crystal	theory	remark	optical relative permittivity ε_opt	static relative permittivity
amorphous 88.4SiO2–5.3Al2O3–6.3MgO (mol%)	r2SCAN+rVV10	a learned potential made the glass	2.20	4.31
amorphous Al47Si33Hf20 oxide	r2SCAN+rVV10	a learned potential made the glass	2.92	8.54
amorphous 51ZrO2–35SiO2–14HfO2 (mol%)	r2SCAN+rVV10	a learned potential made the glass	3.67	15.2
amorphous 65SiO2–5B2O3–17.6Na2O–7.5CaO–4.9MgO (mol%)	r2SCAN+rVV10	a learned potential made the glass	2.31	6.13
amorphous Sn33.33O66.67	r2SCAN+rVV10	a learned potential made the glass	4.30	15.3
amorphous 25La2O3–21.9Nb2O5–43.8ZrO2–9.4Bi2O3 (mol%)	r2SCAN+rVV10	a learned potential made the glass	4.60	26.1
amorphous Zr91Y9 oxide	r2SCAN+rVV10	a learned potential made the glass	4.78	25.5
amorphous Al0.75Sr0.15La0.1O0.773N0.435	r2SCAN+rVV10	a learned potential made the glass	3.61	11.2
amorphous 60ZnO–20GeO2–20WO3 (mol%)	r2SCAN+rVV10	a learned potential made the glass	3.79	13.2
amorphous Si56Ca32Al12 oxide	r2SCAN+rVV10	a learned potential made the glass	2.53	7.47
amorphous 82.2TiO2–11.1Nb2O5–6.7PbO (mol%)	r2SCAN+rVV10	a learned potential made the glass	5.54	32.2
amorphous As45Ge20Se35	r2SCAN+rVV10	a learned potential made the glass	10.7	13.7
amorphous 50.4Al2O3–49.6BaO (mol%)	r2SCAN+rVV10	a learned potential made the glass	2.86	10.9